Computed values

- thortveitite-type Y2Si2O7: DFT-r2SCAN n(Y 4d) per atom summed over filled states 1.1, occupied Y 4d band center relative to the valence band maximum -2.67 eV, n(Si 3p) per atom summed over filled states 0.9, occupied Si 3p band center relative to the valence band maximum -3.86 eV, n(O 2p) per atom summed over filled states 5.1, occupied O 2p band center relative to the valence band maximum -2.17 eV
- Ga1 H1 O5 S1 in C2/c, #15: DFT-r2SCAN n(S 3p) per atom summed over filled states 1.2, occupied S 3p band center relative to the valence band maximum -6.41 eV, n(O 2p) per atom summed over filled states 4.9, occupied O 2p band center relative to the valence band maximum -3.01 eV